DFT results

[r2SCAN meta-GGA] LaScFe2Ge2C (Cm): unit-cell volume = 236.9 Å³, number of atoms in the cell = 14
[r²SCAN+U] monoclinic Ni2O8Te3 (C2/c, no. 15): cell volume = 740.0 Å³, number of atoms in the cell = 52
[r²SCAN+U] tetragonal AgF6U (P4_2/m, no. 84): cell volume V (Z = 2) = 233.1 Å³
[DFT (PBEsol)] wurtzite-derived MoN4Zn3: volume of the unit cell = 192.0 Å³, number of atoms in the cell = 16
[r²SCAN+rVV10] monoclinic C15H12BrN3O (P2_1, no. 4): unit cell volume (64 atoms) = 648.3 Å³
[r²SCAN+rVV10] orthorhombic CaFe4NaP4 (Cmmm, no. 65): unit cell volume (Z = 2) = 284.8 Å³
[rVV10] TaCl5 (C2/m): cell volume (72 atoms) = 1877 Å³, volume per atom = 26.07 Å³
[vdW-DF2] tetragonal MgNa2Se4Si (I-42m, no. 121): cell volume = 408.4 Å³, number of atoms in the cell = 16
[DFT (PBEsol)] tetragonal InLa2Sb4 (P-4m2, no. 115): unit cell volume = 208.1 Å³, number of atoms in the cell = 7, volume per atom = 29.73 Å³
[r²SCANh] CaFe4Sb12 (Im-3): unit cell volume = 786.1 Å³, number of atoms in the cell = 34
[WC] CoAu7 (Fm-3m) (remark: not the ground state): volume of the unit cell (Z = 4) = 528.8 Å³, volume per atom = 16.52 Å³
[r²SCAN+rVV10] TlS (C2): volume of the conventional unit cell = 903.4 Å³, number of formula units Z = 16, volume per atom = 28.23 Å³
[r2SCAN meta-GGA] La2AsSe (I41/amd): unit-cell volume = 465.6 Å³, number of atoms in the cell = 16
[HSE06 hybrid DFT] Ca4Sn3As5 (Cm): unit cell volume = 599.8 Å³, number of formula units Z = 2
[DFT (PBEsol)] monoclinic AlAs3Ga3P (Pm, no. 6): unit cell volume = 176.7 Å³, number of formula units Z = 1
[r²SCAN+rVV10] hexagonal Al3As2Sb (P6_3mc, no. 186): cell volume (36 atoms) = 891.7 Å³
[SevenNet-l3i5 (machine-learned potential)] rhombohedral CuGaO2 (R3m, no. 160): unit cell volume (hexagonal axes) = 148.6 Å³, number of atoms in the cell = 12
[DFT (PBEsol)] tetragonal BaO3Ti (P4mm, no. 99): unit cell volume (Z = 1) = 63.77 Å³, volume per atom = 12.75 Å³
[r2SCAN meta-GGA] monoclinic Cu2Pd2Ti (C2/m, no. 12): unit cell volume = 136.5 Å³, number of atoms in the cell = 10
[DFT-LDA] Pb4TeS3 (Pm-3m): unit cell volume = 215.7 Å³, number of atoms in the cell = 8
[DFT-LDA] tetragonal GaTe (I4/mcm, no. 140): unit cell volume = 413.4 Å³, number of atoms in the cell = 16
[r²SCAN+rVV10] orthorhombic GeSr3Te (Pnma, no. 62): unit cell volume = 777.6 Å³, number of formula units Z = 4
[DFT-LDA] cubic Hf2RuZn (Fm-3m, no. 225): unit-cell volume = 265.2 Å³, number of formula units Z = 4
[DFT (PBEsol)] orthorhombic AgPSe (Pnma, no. 62): conventional cell volume (12 atoms) = 264.1 Å³
[DFT (PBEsol)] tetragonal BaLaN (P4/nmm, no. 129): unit cell volume (6 atoms) = 181.2 Å³
[PET-OMat-S (machine-learned potential)] monoclinic Al2GaHf2W (C2/m, no. 12): volume of the conventional unit cell = 210.3 Å³, number of atoms in the cell = 12
[r²SCAN+rVV10] tetragonal MgO2Sr (P4/nmm, no. 129): unit-cell volume = 108.2 Å³, number of formula units Z = 2
[r2SCAN meta-GGA] monoclinic Cs2SSr2Te2 (C2/m, no. 12): volume of the conventional unit cell (Z = 2) = 656.9 Å³
[r²SCAN+rVV10] rhombohedral AsBO3 (R3c, no. 161): volume of the conventional unit cell (hexagonal axes) = 387.0 Å³, number of atoms in the cell = 30, volume per atom = 12.90 Å³
[r2SCAN meta-GGA] Ag3Sc2InSe6 (C2/m): volume of the conventional unit cell (24 atoms) = 646.2 Å³
[vdW-DF-cx] monoclinic AgO8W2Y (C2/m, no. 12): unit cell volume = 606.9 Å³, number of formula units Z = 4, volume per atom = 12.64 Å³
[r²SCAN+U] orthorhombic CsF6FeGa (Imma, no. 74): unit cell volume = 561.2 Å³, number of atoms in the cell = 36